Simulation summary

crystal, space group, system, theory, result
InAu5Mn, "P4/mmm, #123", "neutral V_Mn defect, 28-atom supercell, elemental reference states", PBEsol, E_form 0.14 eV
SnIn3Au4, "Pmm2, #25", -, r²SCAN, width of the hyperbolic region 0.00 eV; average interband contribution to Im(ε) in the 800–2500 nm range 60
Fe5Hf, "P2/m, #10", -, HSE06, DOS near EF (about ±0.4 eV) 0.422 states/eV per atom; spin polarisation near the Fermi level -23.84 %; largest single-site spin moment (m_max) 3.196 μB
I-42d MgGeP2(001) on P4/nmm SnO(001), -, -, r²SCAN+rVV10, shortest nearest-neighbor distance across the interface 2.40 Å